DFT results

compound & symmetry & theory & calculated least direct gap [eV] & calculated band gap with spin-orbit coupling [eV] & density [g/cm³] & energy above competing phases [meV/atom] \\
\hline
TiGeO4 & I-4 & hybrid DFT (HSE06) & 6.36 & 6.18 & 2.39 & 36 \\